Formula & Space group & Functional & Result \\
\hline
C$_{10}$H$_{18}$CuN$_{4}$O$_{14}$P$_{4}$ & #2 & r2SCAN+rVV10 & spontaneous magnetization 0.024 T \\
Ti$_{2}$Mn$_{3}$Sb$_{2}$ & #160 & r²SCAN & spontaneous magnetization 0.64 T; P(E$_{F}$) -75 % \\
CaInMoF6 & P-31c & r2SCAN+U & spontaneous magnetization 0.21 T \\
PbVI4 & C2/m & r2SCAN+U+rVV10 & spontaneous magnetization 0.15 T \\
Ce4Si3S12 & R3c & r²SCAN & spontaneous magnetization 0.11 T \\
YCd2NpO6 & R3 & r2SCAN+U & spontaneous magnetization 0.16 T \\
Li6Fe5O12 & C2 & r2SCAN+U & spontaneous magnetization 0.67 T \\
Co$_{3}$Ni$_{2}$Pt$_{4}$ & #12 & r²SCAN & spontaneous magnetization 0.92 T; P(E$_{F}$) -65 % \\
FePdPtAu & #99 & r²SCAN & spontaneous magnetization 0.76 T; P(E$_{F}$) -47 % \\
V$_{4}$O$_{3}$F$_{9}$ & #1 & r2SCAN+U & spontaneous magnetization 0.29 T \\
LiEu$_{2}$RhN$_{2}$ & #47 & r²SCAN & spontaneous magnetization 1.54 T; P(E$_{F}$) 84 % \\
Cs$_{6}$NbP$_{4}$ & #186 & r2SCAN+rVV10 & spontaneous magnetization 0.025 T; P(E$_{F}$) -81 % \\
Ti$_{3}$TaSn$_{2}$ & #65 & r²SCAN & spontaneous magnetization 0.087 T; P(E$_{F}$) 28 % \\
Ca$_{3}$CeV$_{4}$O$_{12}$ & #6 & r2SCAN+U & spontaneous magnetization 0.047 T; P(E$_{F}$) 41 % \\
Y$_{7}$Pd$_{3}$ & #186 & r²SCAN & spontaneous magnetization 0.11 T; P(E$_{F}$) 25 % \\
Ni$_{2}$Rh$_{5}$Pt & #139 & r²SCAN & spontaneous magnetization 0.55 T; P(E$_{F}$) -34 % \\
Ce$_{5}$Si$_{3}$ & #140 & r²SCAN & spontaneous magnetization 0.40 T; P(E$_{F}$) 25 % \\
CoAuTe$_{4}$ & #10 & r2SCAN+rVV10 & spontaneous magnetization 0.009 T; P(E$_{F}$) 44 % \\
CoNi4Ru & C2/m & r²SCAN & spontaneous magnetization 1.11 T; P(E$_{F}$) -37 % \\
Cr$_{2}$OsO$_{6}$ & #136 & r2SCAN+U & spontaneous magnetization 0.00 T; energy of the lowest non-ferromagnetic order relative to the ferromagnetic state -79 meV per magnetic atom \\
Li$_{3}$Ni$_{4}$SbO$_{8}$ & #12 & r2SCAN+U & spontaneous magnetization 0.31 T \\
RbK2Cu2Cl6 & C2/m & r2SCAN+U+rVV10 & spontaneous magnetization 0.037 T; P(E$_{F}$) -100 % \\
Co$_{2}$Ni$_{9}$Ga & #123 & r²SCAN & spontaneous magnetization 0.87 T; P(E$_{F}$) -63 % \\
CaCu$_{3}$Sn$_{4}$O$_{12}$ & #204 & r²SCAN & spontaneous magnetization 0.16 T \\
La$_{2}$CuMnSe$_{5}$ & #36 & r²SCAN & spontaneous magnetization 0.22 T; P(E$_{F}$) 76 % \\
CaZrFe$_{4}$Si$_{4}$ & #123 & r²SCAN & spontaneous magnetization 0.76 T; P(E$_{F}$) 1 % \\
Sr$_{5}$La$_{3}$Mn$_{4}$W$_{4}$O$_{24}$ & #1 & r2SCAN+U & spontaneous magnetization 0.38 T \\
KTl$_{2}$NpBr$_{8}$ & #12 & r2SCAN+rVV10 & spontaneous magnetization 0.10 T \\
RbCaMn$_{2}$Br$_{8}$ & #147 & r2SCAN+U+rVV10 & spontaneous magnetization 0.27 T; P(E$_{F}$) 100 % \\
SrMgNi$_{4}$ & #216 & r²SCAN & spontaneous magnetization 0.19 T; P(E$_{F}$) -61 % \\
Li4CoGeO6 & C2 & r2SCAN+U & spontaneous magnetization 0.12 T \\
Ba$_{4}$CeV$_{3}$O$_{12}$ & #229 & r2SCAN+U & spontaneous magnetization 0.13 T \\